Simulation summary

Formula  System  Functional  Remark  Result
amorphous O-Ti (33.3 at.% Ti, balance O)  C_{Ti}, mean over sites, Fermi level at the valence band's top, against graphite and ω-Ti  r²SCAN  the same calculation in HSE06 failed its lab check; a learned potential made the glass  defect formation energy (q = +1) 5.81 eV; defect formation energy (q = 0) 6.27 eV; defect formation energy (q = -1) 9.09 eV; defect formation energy (q = -2) 12.10 eV
SrF2  Frenkel pair (V_F + F_i), fluorite-type  RPA+ on r²SCAN's orbitals  -  energy of formation as dissociated, fully charged defects 2.36 eV
amorphous O-Zn-Sn (20 at.% Zn and 20 at.% Sn, balance O)  Hf_{Sn}, mean over sites, Fermi level at the valence band's top, against hcp Hf and grey Sn  r²SCAN  the same calculation in HSE06 failed its lab check; a learned potential made the glass  defect formation energy (q = +1) -5.60 eV; defect formation energy (q = 0) -5.60 eV
amorphous O-Ga (40 at.% Ga, balance O)  I_{O}, averaged over sites, E_F = E_VBM, μ referenced to solid I2 and molecular O2  r²SCAN  the same calculation in HSE06 failed its lab check; a learned potential made the glass; only 2 of 6 sites gave a value  defect formation energy (q = 0) 5.90 eV